According to r2SCAN, STeU in Pnma has a normalized first moment of the occupied Te 5p projected density of states about E_F of -2.70 eV, a number of 3p electrons per sulfur atom in filled states of 4.4 and a normalized first moment of the occupied S 3p projected density of states about E_F of -3.60 eV.
According to r2SCAN, Chevrel-phase Mo6S8Sn has a normalized first moment of the occupied S 3p projected density of states about E_F of -3.74 eV.
According to r²SCAN+rVV10, BaBi2In2Sn in Pmc2_1 has a normalized first moment of the occupied Bi 6p projected density of states about E_F of -2.86 eV.
According to r²SCAN+rVV10, BaInBi4 in F-43m has a normalized first moment of the occupied Bi 6s projected density of states about E_F of -10.87 eV, a number of 6p electrons per bismuth atom in filled states of 3.3 and a normalized first moment of the occupied Bi 6p projected density of states about E_F of -2.72 eV.
At the r²SCAN+rVV10 level, SrGaBi in Pnma shows a normalized first moment of the occupied Bi 6p projected density of states about E_F of -2.04 eV.
According to r2SCAN, ZnGeAs2 in P-4m2 has a normalized first moment of the occupied As 4s projected density of states about E_F of -11.20 eV, a number of 4p electrons per arsenic atom in filled states of 3.9 and a normalized first moment of the occupied As 4p projected density of states about E_F of -3.19 eV.
At the r²SCAN+rVV10 level, Hg3S2Tl4 in C2/m shows a normalized first moment of the occupied S 3p projected density of states about E_F of -2.65 eV.
At the r²SCAN+rVV10 level, CuGdRbS3 in Cmcm shows a normalized first moment of the occupied Cu 3d projected density of states about E_F of -2.57 eV, a number of 3p electrons per sulfur atom in filled states of 4.8 and a normalized first moment of the occupied S 3p projected density of states about E_F of -2.23 eV.